Computed values

HSE06 hybrid DFT run on TiNbC (titanium niobium carbide) (#8) (remark: doubtful: the cell and its end members may not have kept one structure) finished: enthalpy of mixing ΔH_mix from the P-3m1 end members Nb2C and Ti2C = 4.457 meV per atom